When Ni5TlAs [P4/mmm] is calculated with PBEsol+DMFT, the Sommerfeld coefficient γ is 5.180 mJ/(mol K²).
When the (010) surface plane of FeCr2S4 [C2/m] (4.7 Å film) is calculated with PBEsol+DMFT, the Sommerfeld coefficient γ is 51.303 mJ/(mol K²).
We ran PBEsol+DMFT on SrRu2S4O2 [C2] (+1% biaxial strain in the (001) plane) and found that its Sommerfeld coefficient γ is 7.362 mJ/(mol K²).
We ran PBEsol+DMFT on Co4CuAl3 [P4mm] and found that its Sommerfeld coefficient γ is 120.80 mJ/(mol K²).
We ran PBEsol+DMFT on WC-type MoN and found that its Sommerfeld coefficient γ is 3.018 mJ/(mol K²).
We ran PBEsol+DMFT on V2AlN [P63/mmc] (on the lattice of Ti2AlN) and found that its Sommerfeld coefficient γ is 10.616 mJ/(mol K²).
We ran PBEsol+DMFT on Ni4TeS3 [Pm] and found that its Sommerfeld coefficient γ is 17.816 mJ/(mol K²).
We ran PBEsol+DMFT on Co2PdNi3 [P3m1] and found that its Sommerfeld coefficient γ is 117.90 mJ/(mol K²).